DFT results

crystal; symmetry; system; method; volume [Å³/atom]
Ni8Sn intermetallic; I4/mmm; -1.5% (001) biaxial strain; SevenNet-l3i5 (machine-learned potential); 12
Pt2Ge2TeS; P21; -; optB88-vdW; 20
Mg2SnTe3 (magnesium tin telluride); Immm; -; MS0; 28
Sr2Zn3Ga; Fmmm; -; DFT-r2SCAN; 25
Cs5SbO; Immm; -; r2SCAN+rVV10; 42
TaW intermetallic; P-1; -; DFT-r2SCAN; 17
SrCuSn3 intermetallic; I4mm; -; DFT-r2SCAN; 26
SnMoSe3Te; Pm; -; r2SCAN+rVV10; 25
CeIrAl4Ga2 intermetallic; P4/mmm; 6 GPa; PET-OMat-S (machine-learned potential); 18
Hg3In3As2PSe3; Cm; +3% biaxial strain in the (010) plane; DFT-PBEsol; 29
CaAuCuGe2 (calcium gold copper germanide); I-4m2; -; SevenNet-0 (machine-learned potential); 19
Mo2ZnO4; Fd-3m; +1.5% uniaxial strain along [110]; DFT-r2SCAN; 11